First-principles data

Within DFT (r2SCAN), MoCr2Si6 in C222 is found to have a bulk elastic modulus of 215 GPa.

Within PET-MAD-S 1.6 (machine-learned potential), Ti3MgN2 in P63/mmc is found to have a bulk elastic modulus of 143 GPa.

Within DFT-PBEsol, intermetallic Zr₆AuAg in Pm3̄ is found to have a bulk elastic modulus of 121 GPa.

HfZrTi₂V₂Ru₂ in P4̄m2 (with the lattice vectors of HfZrTi₂Mn₂Ru₂) was studied in DFT-PBEsol, where its bulk elastic modulus equals 191 GPa.

Within r²SCAN+rVV10, C₁₁H₁₃N₂O₅PZn in P2₁ is found to have a bulk elastic modulus of 19 GPa.

Within DFT (r2SCAN), intermetallic PdAuZn in I4mm is found to have a bulk elastic modulus of 153 GPa.

Ag2Se in Cmcm was studied in DFT (r2SCAN), where its bulk elastic modulus equals 28 GPa.

CaY₂H₆ (calcium yttrium hydride) in Immm was studied in DFT (r2SCAN), where its bulk elastic modulus equals 70 GPa.

intermetallic Ba₄Au₃Sn in Pmm2 was studied in DFT (r2SCAN), where its bulk elastic modulus equals 32 GPa.

intermetallic MgCu₆Al₈ in R3̄ was studied in DFT (r2SCAN), where its bulk elastic modulus equals 110 GPa.

Within DFT (r2SCAN), intermetallic Ca₃Pt₃Ga in Cmcm is found to have a bulk elastic modulus of 78 GPa.

Within DFT (r2SCAN), intermetallic Sc₇In₃ in Immm is found to have a bulk elastic modulus of 69 GPa.

Zr₃AsTe₃ in R3m was studied in r²SCAN+rVV10, where its bulk elastic modulus equals 48 GPa.

Ba2FeZnN in P4/mmm was studied in DFT-PBEsol (remark: not the ground state; doubtful), where its bulk elastic modulus equals 61 GPa.

Within DFT (r2SCAN), intermetallic MgRhCuIn in F4̄3m is found to have a bulk elastic modulus of 123 GPa.

intermetallic Ba₂RhIn₂ in C2/m was studied in DFT (r2SCAN), where its bulk elastic modulus equals 32 GPa.